DFT results

## amorphous TiO2, Au on Ti's site
HSE06 results
remark: this method missed its lab check; a learned potential made the glass
trap level σ over sites (vertical transition 0 → -1, energies from Ev): 0.22 eV
trap level σ over sites (vertical transition -1 → 0, energies from Ev): 0.08 eV
trap level σ over sites (vertical transition -1 → -2, energies from Ev): 0.18 eV
trap level σ over sites (vertical transition -2 → -1, energies from Ev): 0.34 eV
trap level σ over sites (vertical transition -2 → -3, energies from Ev): 0.30 eV
trap level σ over sites (vertical transition -3 → -2, energies from Ev): 0.37 eV

## W3Si4 (I4/mmm)
rVV10 results
calculated band-gap energy: 0.00 eV

## Hg2BeTe3 (Cmc21)
HSE06 results
calculated band-gap energy: 1.16 eV

## RbTl2NpCl6 (R3)
r2SCAN+rVV10 results
local magnetic moment on Np: 3.68 μ_B